First-principles data

Within r²SCAN+rVV10, Sr2CaSnSe4 (P2/m) (absolute temperature 300 K) is found to have a lattice thermal conductivity along the a axis within a single 100 nm grain of 1.7 W/m·K, a grain-interior phonon thermal conductivity parallel to b at 100 nm grain size of 2.0 W/m·K and a κ_L along c in a single 100 nm grain of 1.8 W/m·K.

Within r²SCAN, GdCuO2 (R-3m) (at 300 K) is found to have a lattice thermal conductivity along the a axis within a single 100 nm grain of 7.3 W/m·K, a grain-interior phonon thermal conductivity parallel to b at 100 nm grain size of 7.3 W/m·K and a κ_L along c in a single 100 nm grain of 8.0 W/m·K.

Within r²SCAN, Cu2MnGeTe2S2 (C2) (absolute temperature 300 K) is found to have a lattice thermal conductivity along the a axis within a single 100 nm grain of 2.2 W/m·K, a grain-interior phonon thermal conductivity parallel to b at 100 nm grain size of 2.3 W/m·K and a κ_L along c in a single 100 nm grain of 2.4 W/m·K.

1:2 ordered perovskite Ba3NiNb2O9 (absolute temperature 600 K) was studied in r²SCAN+U, where its lattice thermal conductivity along the a axis within a single 100 nm grain equals 2.5 W/m·K, its grain-interior phonon thermal conductivity parallel to b at 100 nm grain size equals 2.5 W/m·K and its κ_L along c in a single 100 nm grain equals 2.1 W/m·K.

Within r²SCAN, LaAuOS (Cmme) (absolute temperature 300 K) is found to have a lattice thermal conductivity along the a axis within a single 100 nm grain of 3.6 W/m·K, a grain-interior phonon thermal conductivity parallel to b at 100 nm grain size of 4.6 W/m·K and a κ_L along c in a single 100 nm grain of 0.86 W/m·K.

Within r²SCAN+rVV10, Zn5Te4Se (P3m1) (absolute temperature 300 K) is found to have a lattice thermal conductivity along the a axis within a single 100 nm grain of 5.3 W/m·K, a grain-interior phonon thermal conductivity parallel to b at 100 nm grain size of 5.3 W/m·K and a κ_L along c in a single 100 nm grain of 2.9 W/m·K.

Ca6GaN5 (P63/mcm) (absolute temperature 300 K) was studied in r²SCAN, where its lattice thermal conductivity along the a axis within a single 100 nm grain equals 3.0 W/m·K, its grain-interior phonon thermal conductivity parallel to b at 100 nm grain size equals 3.0 W/m·K and its κ_L along c in a single 100 nm grain equals 3.3 W/m·K.

Within r²SCAN, SrPtIrO6 (P312) (absolute temperature 300 K) is found to have a lattice thermal conductivity along the a axis within a single 100 nm grain of 7.3 W/m·K, a grain-interior phonon thermal conductivity parallel to b at 100 nm grain size of 7.3 W/m·K and a κ_L along c in a single 100 nm grain of 2.4 W/m·K.

Within r²SCAN, Ce4N2Se3 (C2/c) (absolute temperature 300 K) is found to have a lattice thermal conductivity along the a axis within a single 100 nm grain of 1.5 W/m·K, a grain-interior phonon thermal conductivity parallel to b at 100 nm grain size of 1.8 W/m·K and a κ_L along c in a single 100 nm grain of 1.6 W/m·K.

Within r²SCAN, gamma-AlH3 (absolute temperature 300 K) is found to have a lattice thermal conductivity along the a axis within a single 100 nm grain of 4.8 W/m·K, a grain-interior phonon thermal conductivity parallel to b at 100 nm grain size of 7.3 W/m·K and a κ_L along c in a single 100 nm grain of 14 W/m·K.

AcOBr (P4/nmm) (absolute temperature 300 K) was studied in r²SCAN, where its lattice thermal conductivity along the a axis within a single 100 nm grain equals 5.2 W/m·K, its grain-interior phonon thermal conductivity parallel to b at 100 nm grain size equals 5.2 W/m·K and its κ_L along c in a single 100 nm grain equals 1.2 W/m·K.